We ran PBEsol+DMFT on Rh₈Zr (I4/mmm, No. 139) and found that its electronic specific heat coefficient Cel/T is 29.223 mJ/(mol K²).